Calculated properties

Crystal, Space group, Functional, Maximum polar-mode LO frequency ωLO [1/cm]
SrSnGeO5, C2/c, r²SCAN, 841
LaCuMgTe₃, "P2₁/m, no. 11", r2SCAN and r2SCAN+rVV10, 244
Nd₄S₃Br₆, "C2/c, no. 15", r2SCAN and r2SCAN+rVV10, 333
HfZrO4, P21/c, r²SCAN, 738
Ti(SeO₃)₂, "P2₁/c, no. 14", r²SCAN, 913
Al₂TeS₂, "I4₁md, no. 109", r2SCAN and r2SCAN+rVV10, 503
Sc₂Te₃ (scandium sesquitelluride), "R3̄, no. 148", r2SCAN and r2SCAN+rVV10, 281
MnP₄O₁₂, "P2₁, no. 4", r2SCAN+U and HSE06, 1373
KCr(SO₄)₂ (anhydrous chrome alum), "P3̄, no. 147", r2SCAN+U and HSE06, 1287
Lu(OH)₂Cl, "P2₁/m, no. 11", r2SCAN and r2SCAN+rVV10, 3713
Sr₃(BO₃)As, "P6₃/mmc, no. 194", r²SCAN, 1291
NbSbO₅, "C2/c, no. 15", r²SCAN, 981